Calculated properties

Co5Pd in P4/mmm, (110) surface, 3.6 Å film by WC → D(E) averaged from about 0.2 eV below to about 0.2 eV above EF 1.133 states/eV per atom, spin polarization near EF -76.49 %, maximum site-projected spin moment 1.906 μB
Zr5As2Te4 in R-3m by r2SCAN+rVV10 (remark: metallic, and in good metals electrons carry most of the heat) → K/G 1.79, P-wave velocity VP 3.89 km/s, transverse sound velocity 2.20 km/s, Debye sound velocity vD 2.45 km/s, T_Debye 251 K, minimum lattice contribution to the thermal conductivity 0.55 W/m-K
AgCrZrS4 in Imma by DFT (r2SCAN) → bulk modulus B0 80 GPa
La3PdPt2 in R-3c by DFT (r2SCAN) → volume 27 Å3/atom